Task: estimate the PBEsol+DMFT result for TaNbFe4Pt2 (P4/mmm) (1 + 1 superlattice).
Answer: coefficient of the T-linear term in the electronic heat capacity 58.224 mJ/(mol K²)

Task: estimate the PBEsol+DMFT result for tetragonal LaPdAsF (P4/nmm).
Answer: coefficient of the T-linear term in the electronic heat capacity 10.376 mJ/(mol K²)

Q: What does PBEsol+DMFT give for trigonal titanium vanadium tin sulfide TiVSn2S8 (P-3m1) (ε_biax = -3.6% in the (0001) plane, all other strains zero)?
A: The coefficient of the T-linear term in the electronic heat capacity is 25.76 mJ/(mol K²).

Q: What does PBEsol+DMFT give for tetragonal iron aluminum germanide Fe2AlGe (P4/mmm)?
A: The coefficient of the T-linear term in the electronic heat capacity is 13.172 mJ/(mol K²).

Task: estimate the PBEsol+DMFT result for trigonal molybdenum palladium silicide MoPd3Si5 (P3m1).
Answer: coefficient of the T-linear term in the electronic heat capacity 10.872 mJ/(mol K²)

Q: What does PBEsol+DMFT give for tetragonal vanadium molybdenum silicide V2MoSi2 (P4/mbm)?
A: The coefficient of the T-linear term in the electronic heat capacity is 12.020 mJ/(mol K²).

Task: estimate the PBEsol+DMFT result for orthorhombic intermetallic Nb2W3Pt (Cmmm).
Answer: coefficient of the T-linear term in the electronic heat capacity 15.420 mJ/(mol K²)

Q: What does PBEsol+DMFT give for orthorhombic vanadium ruthenium oxide VRuO4 (Cmmm)?
A: The coefficient of the T-linear term in the electronic heat capacity is 13.704 mJ/(mol K²).